Calculated properties

[r2SCAN+rVV10] rhombohedral LaAlO3(10-14) (distorted by relaxation) grown on tetragonal IrO2(100) (remark: an idealized interface; this method failed its lab check): inverse interface capacitance with frozen ions = 1.7 m²/F, added equivalent oxide thickness with frozen ions = 0.6 Å
[r2SCAN+rVV10] cubic C(100) grown on cubic VN(100) (remark: carriers leaked into the film; an idealized interface; this method failed its lab check): inverse interface capacitance with frozen ions = -1.1 m²/F, added equivalent oxide thickness with frozen ions = -0.4 Å
[r2SCAN+rVV10] Fm-3m HfO2(110), distorted by relaxation, on I4/mmm WSi2(101) (remark: an idealized interface; this method failed its lab check): inverse interface capacitance with frozen ions = 1.8 m²/F, added equivalent oxide thickness with frozen ions = 0.6 Å